DFT results

Formula; Space group; Method; Result
GeO2; Pna21; DFT-r2SCAN; "mean Bader basin volume (Ge) 7.9 Å³; mean Bader basin volume (O) 18.7 Å³"
Y3Rh4; R-3; DFT-r2SCAN; "mean Bader basin volume (Y) 14.0 Å³; mean Bader basin volume (Rh) 22.5 Å³"
HfRhPt2; P4/mmm; DFT-r2SCAN; "mean Bader basin volume (Hf) 11.4 Å³; mean Bader basin volume (Rh) 15.6 Å³; mean Bader basin volume (Pt) 17.8 Å³"
Ba6RhN2Cl3; C2/m; r²SCAN+rVV10; "mean Bader basin volume (Ba) 27.8 Å³; mean Bader basin volume (Rh) 34.6 Å³; mean Bader basin volume (N) 21.4 Å³; mean Bader basin volume (Cl) 34.0 Å³"
KMgCoH6; P312; DFT-r2SCAN; "mean Bader basin volume (K) 22.3 Å³; mean Bader basin volume (Mg) 6.0 Å³; mean Bader basin volume (Co) 12.2 Å³; mean Bader basin volume (H) 10.3 Å³"
CePa9O20; P-1; DFT-r2SCAN; "mean Bader basin volume (Ce) 16.8 Å³; mean Bader basin volume (Pa) 16.3 Å³; mean Bader basin volume (O) 12.4 Å³"
La2ZnO2; I4/mmm; DFT-r2SCAN; "mean Bader basin volume (La) 22.0 Å³; mean Bader basin volume (Zn) 36.6 Å³; mean Bader basin volume (O) 14.5 Å³"
Ca3YZr2N6; C2/m; DFT-r2SCAN; "mean Bader basin volume (Ca) 11.8 Å³; mean Bader basin volume (Y) 12.6 Å³; mean Bader basin volume (Zr) 11.1 Å³; mean Bader basin volume (N) 15.9 Å³"